Within HSE06, Be on In's site next to S on P's site in zinc-blende InP in F-43m is found to have a net spin moment (charge 0) of 0 μB.
A Lu-on-Hf substitution adjacent to an Y-on-Hf substitution (Lu<sub>Hf</sub>–Y<sub>Hf</sub>) in monoclinic HfO<sub>2</sub> was studied in HSE06 (remark: the host may rearrange around Lu_Hf–Y_Hf(+2)), where its net spin moment (charge +2) equals 2 μB.
Within HSE06, a C-on-N substitution adjacent to a Ga interstitial (C<sub>N</sub>–Ga<sub>i</sub>) in α-GaN is found to have a net spin moment (charge +2) of 0 μB and a net spin moment (charge 0) of 0 μB.
A substitutional Sn dopant adjacent to a Si interstitial (Sn<sub>Si</sub>–Si<sub>i</sub>) in diamond cubic Si was studied in HSE06, where its net spin moment (charge +2) equals 0 μB, its net spin moment (charge 0) equals 0 μB and its net spin moment (charge -1) equals 1 μB.
A La-on-Hf substitution adjacent to an Y-on-Hf substitution (La<sub>Hf</sub>–Y<sub>Hf</sub>) in ordered Hf<sub>0.5</sub>Zr<sub>0.5</sub>O<sub>2</sub> in No. 7 (an ordered alloy) was studied in HSE06 (remark: the host may rearrange around La_Hf–Y_Hf(+1)), where its net spin moment (charge +1) equals 1 μB.
A F-on-O substitution adjacent to a Sn monovacancy (F<sub>O</sub>–V<sub>Sn</sub>) in rutile SnO<sub>2</sub> was studied in HSE06 (remark: the host may rearrange around F_O–v_Sn(0); F_O–v_Sn can rearrange into a lower defect), where its net spin moment (charge 0) equals 1 μB.
A Si-on-Ge substitution adjacent to a Si-on-Ge substitution (Si<sub>Ge</sub>–Si<sub>Ge</sub>) in rutile GeO<sub>2</sub> was studied in HSE06, where its net spin moment (charge 0) equals 0 μB.
Within HSE06, N on O's site next to N on O's site in monoclinic ZrO2 in P21/c is found to have a net spin moment (charge +4) of 0 μB, a net spin moment (charge +3) of 1 μB, a net spin moment (charge +1) of 1 μB and a net spin moment (charge -2) of 0 μB.
Within HSE06, Li on Be's site next to a vacancy of Be in wurtzite BeO in P63mc (remark: Li_Be–v_Be(+2) can rearrange into a lower defect; the host may rearrange around Li_Be–v_Be(+2); Li_Be–v_Be can rearrange into a lower defect; another spin is within 0.1 eV) is found to have a net spin moment (charge +2) of 1 μB.
An In monovacancy (V<sub>In</sub>) in bixbyite In<sub>2</sub>O<sub>3</sub> was studied in HSE06 (remark: the host may rearrange around v_In(+1)), where its net spin moment (charge +1) equals 2 μB.
Within HSE06, a Be-on-Si substitution adjacent to H at an interstitial site (Be<sub>Si</sub>–H<sub>i</sub>) in 4H-SiC in No. 186 is found to have a net spin moment (charge 0) of 1 μB and a net spin moment (charge -1) of 0 μB.
As on Si's site next to As on Si's site in zinc-blende SiGe in F-43m (an ordered alloy) was studied in HSE06 (remark: As_Si–As_Si can rearrange into a lower defect), where its net spin moment (charge +1) equals 1 μB.
A Be-on-Ga substitution adjacent to a Zn-on-Ga substitution (Be<sub>Ga</sub>–Zn<sub>Ga</sub>) in β-Ga<sub>2</sub>O<sub>3</sub> was studied in HSE06 (remark: the host may rearrange around Be_Ga–Zn_Ga(+1)), where its net spin moment (charge +1) equals 1 μB.
An As-on-Te substitution adjacent to a Te monovacancy (As<sub>Te</sub>–V<sub>Te</sub>) in zinc-blende CdTe in No. 216 was studied in HSE06, where its net spin moment (charge +1) equals 0 μB.
A Hf-on-Al substitution adjacent to a N-on-O substitution (Hf<sub>Al</sub>–N<sub>O</sub>) in theta-Al<sub>2</sub>O<sub>3</sub> was studied in HSE06 (remark: the host may rearrange around Hf_Al–N_O(+3)), where its net spin moment (charge +3) equals 1 μB.
An Y-on-Ti substitution adjacent to an O monovacancy (Y<sub>Ti</sub>–V<sub>O</sub>) in anatase (TiO<sub>2</sub>) was studied in HSE06, where its net spin moment (charge +2) equals 1 μB.